trigonal AlCdIO6 in P-31c (at 300 K) was studied in r²SCAN, where its frequency below which heat is carried in 100 nm grains (50%) equals 90 cm-1 and its frequency below which heat is carried in 100 nm grains (90%) equals 312 cm-1.
scheelite-type ZnSrF4 (at 300 K) was studied in r²SCAN, where its frequency below which heat is carried in 100 nm grains (50%) equals 58 cm-1 and its frequency below which heat is carried in 100 nm grains (90%) equals 186 cm-1.
monoclinic BiLa3O3 in C2/m (at 600 K) was studied in r²SCAN, where its frequency below which heat is carried in 100 nm grains (50%) equals 45 cm-1 and its frequency below which heat is carried in 100 nm grains (90%) equals 151 cm-1.
trirutile-type Al2TeO6 (at 300 K) was studied in r²SCAN, where its frequency below which heat is carried in 100 nm grains (50%) equals 157 cm-1 and its frequency below which heat is carried in 100 nm grains (90%) equals 389 cm-1.
Within r2SCAN+U, orthorhombic PdMnAgO4 in Imma (at 300 K) is found to have a frequency below which heat is carried in 100 nm grains (50%) of 100 cm-1 and a frequency below which heat is carried in 100 nm grains (90%) of 321 cm-1.
monoclinic Pt2GeO6 in C2/m (at 300 K) was studied in r2SCAN+rVV10, where its frequency below which heat is carried in 100 nm grains (50%) equals 112 cm-1 and its frequency below which heat is carried in 100 nm grains (90%) equals 225 cm-1.
Within r²SCAN, half-Heusler RhZrSb (at 300 K) is found to have a frequency below which heat is carried in 100 nm grains (50%) of 104 cm-1 and a frequency below which heat is carried in 100 nm grains (90%) of 170 cm-1.
orthorhombic AlInO3 in Pnma (at 600 K) was studied in r²SCAN, where its frequency below which heat is carried in 100 nm grains (50%) equals 87 cm-1 and its frequency below which heat is carried in 100 nm grains (90%) equals 448 cm-1.
monoclinic GeTeSe in C2/m (at 300 K) was studied in r2SCAN+rVV10, where its frequency below which heat is carried in 100 nm grains (50%) equals 60 cm-1 and its frequency below which heat is carried in 100 nm grains (90%) equals 104 cm-1.
Within r²SCAN, orthorhombic GaNd3O6 in Cmc2_1 (at 300 K) is found to have a frequency below which heat is carried in 100 nm grains (50%) of 62 cm-1 and a frequency below which heat is carried in 100 nm grains (90%) of 182 cm-1.
Within r²SCAN, triclinic IrP2O7 in P-1 (at 600 K) is found to have a frequency below which heat is carried in 100 nm grains (50%) of 69 cm-1 and a frequency below which heat is carried in 100 nm grains (90%) of 215 cm-1.
cubic ZrRu2Si in Fm-3m (at 300 K) was studied in r²SCAN, where its frequency below which heat is carried in 100 nm grains (50%) equals 157 cm-1 and its frequency below which heat is carried in 100 nm grains (90%) equals 235 cm-1.
Within r2SCAN+U, cubic Pt2Co2O7 in Fd-3m (at 300 K) is found to have a frequency below which heat is carried in 100 nm grains (50%) of 88 cm-1 and a frequency below which heat is carried in 100 nm grains (90%) of 271 cm-1.
monoclinic Al9Rh2 in P2_1/c (at 600 K) was studied in r²SCAN, where its frequency below which heat is carried in 100 nm grains (50%) equals 66 cm-1 and its frequency below which heat is carried in 100 nm grains (90%) equals 166 cm-1.
Sr3Ga3NbSi2O14 in P321 (at 600 K) was studied in r²SCAN, where its frequency below which heat is carried in 100 nm grains (50%) equals 61 cm-1 and its frequency below which heat is carried in 100 nm grains (90%) equals 336 cm-1.
Within r2SCAN+rVV10, monoclinic V2O5 (vanadium pentoxide) in C2/m (at 300 K) is found to have a frequency below which heat is carried in 100 nm grains (50%) of 103 cm-1 and a frequency below which heat is carried in 100 nm grains (90%) of 446 cm-1.
Within r²SCAN, α-triphosphorus pentanitride in C2/c (at 300 K) is found to have a frequency below which heat is carried in 100 nm grains (50%) of 191 cm-1 and a frequency below which heat is carried in 100 nm grains (90%) of 457 cm-1.
Within r²SCAN, tetragonal ordered BeSe0.5S0.5 in I-42d (at 300 K) is found to have a frequency below which heat is carried in 100 nm grains (50%) of 115 cm-1 and a frequency below which heat is carried in 100 nm grains (90%) of 239 cm-1.
triclinic PrB2O4Cl in P-1 (at 600 K) was studied in r²SCAN, where its frequency below which heat is carried in 100 nm grains (50%) equals 435 cm-1 and its frequency below which heat is carried in 100 nm grains (90%) equals 974 cm-1.
rhombohedral ScCoCa3O6 in R-3c (at 300 K) was studied in r2SCAN+U, where its frequency below which heat is carried in 100 nm grains (50%) equals 128 cm-1 and its frequency below which heat is carried in 100 nm grains (90%) equals 348 cm-1.
Within r²SCAN, tetragonal AlInZnS4 in I-4 (at 300 K) is found to have a frequency below which heat is carried in 100 nm grains (50%) of 55 cm-1 and a frequency below which heat is carried in 100 nm grains (90%) of 90 cm-1.
K2Li2USe4 in C2/m (at 300 K) was studied in r2SCAN+rVV10, where its frequency below which heat is carried in 100 nm grains (50%) equals 54 cm-1 and its frequency below which heat is carried in 100 nm grains (90%) equals 126 cm-1.
SrBi2Al2O7 in R32 (at 300 K) was studied in r²SCAN, where its frequency below which heat is carried in 100 nm grains (50%) equals 55 cm-1.
Within r²SCAN, orthorhombic AlCa3As3 in Pnma (at 600 K) is found to have a frequency below which heat is carried in 100 nm grains (50%) of 62 cm-1 and a frequency below which heat is carried in 100 nm grains (90%) of 143 cm-1.
Within r²SCAN, monoclinic Cd2Na4Si3O10 in C2/c (at 300 K) is found to have a frequency below which heat is carried in 100 nm grains (50%) of 58 cm-1 and a frequency below which heat is carried in 100 nm grains (90%) of 189 cm-1.
Within r²SCAN, cubic Sc2Pt2O7 in Fd-3m (at 300 K) is found to have a frequency below which heat is carried in 100 nm grains (50%) of 89 cm-1 and a frequency below which heat is carried in 100 nm grains (90%) of 207 cm-1.
Ca5Ge2P6 in Pbam (at 600 K) was studied in r²SCAN, where its frequency below which heat is carried in 100 nm grains (50%) equals 74 cm-1 and its frequency below which heat is carried in 100 nm grains (90%) equals 169 cm-1.
Within r²SCAN, hexagonal NbNaSeS in P6_3mc (at 600 K) is found to have a frequency below which heat is carried in 100 nm grains (50%) of 100 cm-1 and a frequency below which heat is carried in 100 nm grains (90%) of 156 cm-1.
Within r2SCAN+U, clinopyroxene MnCaSi2O6 (at 600 K) is found to have a frequency below which heat is carried in 100 nm grains (50%) of 125 cm-1 and a frequency below which heat is carried in 100 nm grains (90%) of 524 cm-1.
Within r²SCAN, calcium ferrite-type magnesium aluminate (at 300 K) is found to have a frequency below which heat is carried in 100 nm grains (50%) of 195 cm-1 and a frequency below which heat is carried in 100 nm grains (90%) of 417 cm-1.
orthorhombic Ca4NF5 in Immm (at 600 K) was studied in r²SCAN, where its frequency below which heat is carried in 100 nm grains (50%) equals 110 cm-1 and its frequency below which heat is carried in 100 nm grains (90%) equals 319 cm-1.
Within r²SCAN, cubic Cr2AuSe4 in Fd-3m (at 600 K) is found to have a frequency below which heat is carried in 100 nm grains (50%) of 36 cm-1 and a frequency below which heat is carried in 100 nm grains (90%) of 123 cm-1.